Simulation summary

C10H12BN3O2 (Pc) | r²SCAN+rVV10 | average net Bader charge per C atom: 0.16 e | average net Bader charge per H atom: 0.18 e | average net Bader charge per B atom: 2.26 e | average net Bader charge per O atom: -1.35 e | average net Bader charge per N atom: -1.10 e
B6MnSc2 (Pbam) | DFT-r2SCAN | largest local spin moment inside an integration sphere: 1.62 μ_B | min E(other magnetic orders) − min E(altermagnetic orders): -34 meV per magnetic atom
BaS2 (C2/c), (10-1) surface plane | r²SCAN+rVV10 | surface formation energy: 0.36 J/m^2
4H-AlN | DFT-r2SCAN | bulk modulus B: 211 GPa; vs expt.: AlN (wurtzite, P63mc): bulk modulus = 202 GPa
N4Zr3 (R-3m) | BEEF-vdW | min. optical phonon freq. at Γ (imag. as negative): 65.73 cm^-1
Al2Se2S (Cc) | DD-r²SCANH with spin-orbit coupling | offset of the lowest direct gap above the band gap computed with DD-r²SCANH: 0.00 eV
Ba10Cu15Gd2O35Y3 (P2/m) | DFT-r2SCAN | shear modulus: 66 GPa | elastic modulus: 168 GPa
In4Sb2Te9 (C2/m) | HSE12s | computed energy band gap: 0.00 eV
Cu2MgSiSe4 (Pmn21), (010) surface | HSE06, as a correction to r²SCAN+rVV10 | HSE06 depth of the valence band maximum below the vacuum level: 5.63 eV | surface electron affinity χ calculated with HSE06: 3.48 eV
Br5Pr2 (P21/m) | r²SCAN+rVV10 | rms atomic displacement of praseodymium per Cartesian direction at 0 K: 0.038 Å | rms atomic displacement of bromine per Cartesian direction at 0 K: 0.047 Å
La4RuSn8 (Pmm2) | DFT-r2SCAN | average net Bader charge per La atom: 1.41 e | average net Bader charge per Ru atom: -1.02 e | average net Bader charge per Sn atom: -0.58 e
CNd5Se4 (C2/m), (151) surface plane | DFT-r2SCAN | electron work function: 2.54 eV